formula, space group, functional, result
Ba2Pt3ZnGa4, P-4m2, DFT-r2SCAN, 5p orbital population per Ba atom (occupied states) 5.9; occupied Ba 5p band centre relative to E_F -13.29 eV; 5d orbital population per Pt atom (occupied states) 9.1; occupied Pt 5d band centre relative to E_F -3.28 eV; 3d orbital population per Zn atom (occupied states) 10; occupied Zn 3d band centre relative to E_F -7.51 eV
In5Pd3Y2, "Cmc21, orthorhombic", DFT-r2SCAN, 5p orbital population per In atom (occupied states) 2.1; occupied In 5p band centre relative to E_F -2.87 eV
C2SbSc4Zn, "P-6m2, hexagonal", DFT-r2SCAN, 3d orbital population per Sc atom (occupied states) 1.8; 3d orbital population per Zn atom (occupied states) 10; occupied Zn 3d band centre relative to E_F -7.25 eV; 2p orbital population per C atom (occupied states) 3.5; occupied C 2p band centre relative to E_F -2.30 eV; 5s orbital population per Sb atom (occupied states) 1.7
F6NaP, "Fm-3m, cubic", DFT-r2SCAN, 3p orbital population per P atom (occupied states) 0.8; normalized first moment of the occupied P 3p projected density of states about the VBM -5.39 eV; 2p orbital population per F atom (occupied states) 5.6; normalized first moment of the occupied F 2p projected density of states about the VBM -2.17 eV
Y4Al3Sn, Pmm2, DFT-r2SCAN, 4d orbital population per Y atom (occupied states) 2.0; occupied Y 4d band centre relative to E_F -1.47 eV; 3p orbital population per Al atom (occupied states) 2.4; occupied Al 3p band centre relative to E_F -1.80 eV; 5s orbital population per Sn atom (occupied states) 1.3; occupied Sn 5s band centre relative to E_F -7.79 eV
Bi3Ca2Pd2, "C2/m, monoclinic", r2SCAN+rVV10, 4d orbital population per Pd atom (occupied states) 9.5; occupied Pd 4d band centre relative to E_F -3.00 eV; 6s orbital population per Bi atom (occupied states) 1.8; occupied Bi 6s band centre relative to E_F -11.04 eV; 6p orbital population per Bi atom (occupied states) 3.6; occupied Bi 6p band centre relative to E_F -3.07 eV
CdCl8In2Np, "P2/m, monoclinic", r2SCAN+U, 5f orbital population per Np atom (occupied states) 3.8; normalized first moment of the occupied Np 5f projected density of states about the VBM -1.97 eV; 3p orbital population per Cl atom (occupied states) 5.4; normalized first moment of the occupied Cl 3p projected density of states about the VBM -2.74 eV
Nb3NiAl2N, Fd-3m, DFT-r2SCAN, 2p orbital population per N atom (occupied states) 4.0; occupied N 2p band centre relative to E_F -5.95 eV
CdIO2Sb, "P21/m, monoclinic", DFT-r2SCAN, 2p orbital population per O atom (occupied states) 5.1; normalized first moment of the occupied O 2p projected density of states about the VBM -3.93 eV; 5p orbital population per I atom (occupied states) 5.5; normalized first moment of the occupied I 5p projected density of states about the VBM -2.19 eV
CH9Cl2N5, "P21/c, monoclinic", r2SCAN+rVV10, 3p orbital population per Cl atom (occupied states) 5.7; normalized first moment of the occupied Cl 3p projected density of states about the VBM -0.84 eV
Cl4CsLiSr, "P21/m, monoclinic", r2SCAN+rVV10, 5p orbital population per Cs atom (occupied states) 6.0; normalized first moment of the occupied Cs 5p projected density of states about the VBM -6.00 eV; 3p orbital population per Cl atom (occupied states) 5.8; normalized first moment of the occupied Cl 3p projected density of states about the VBM -1.08 eV
Ag2Ba3Sr4, "C2/m, monoclinic", DFT-r2SCAN, 5p orbital population per Ba atom (occupied states) 6.0; occupied Ba 5p band centre relative to E_F -14.76 eV; 4d orbital population per Ag atom (occupied states) 9.9; occupied Ag 4d band centre relative to E_F -5.09 eV
AuI2K5O2, "Pbam, orthorhombic", r2SCAN+rVV10, 5p orbital population per I atom (occupied states) 5.7; normalized first moment of the occupied I 5p projected density of states about the VBM -3.28 eV
AcGdO8V2, "I-4m2, tetragonal", DFT-r2SCAN, 5d orbital population per Gd atom (occupied states) 1.1; normalized first moment of the occupied Gd 5d projected density of states about the VBM -2.42 eV; 4f orbital population per Gd atom (occupied states) 7.1; normalized first moment of the occupied Gd 4f projected density of states about the VBM -2.50 eV; 6d orbital population per Ac atom (occupied states) 1.0; normalized first moment of the occupied Ac 6d projected density of states about the VBM -2.42 eV
MoNbO6Sr2, "Fm-3m, cubic", r2SCAN+U, 4d orbital population per Nb atom (occupied states) 2.7; normalized first moment of the occupied Nb 4d projected density of states about the VBM -5.82 eV; 4d orbital population per Mo atom (occupied states) 4.1; normalized first moment of the occupied Mo 4d projected density of states about the VBM -3.60 eV; 2p orbital population per O atom (occupied states) 5.1; normalized first moment of the occupied O 2p projected density of states about the VBM -4.41 eV
Al4Ge6La3, "P-3m1, trigonal", DFT-r2SCAN, 5d orbital population per La atom (occupied states) 2.1; occupied La 5d band centre relative to E_F -2.75 eV; 4f orbital population per La atom (occupied states) 0.2; occupied La 4f band centre relative to E_F -1.83 eV; 3p orbital population per Al atom (occupied states) 1.8; occupied Al 3p band centre relative to E_F -4.78 eV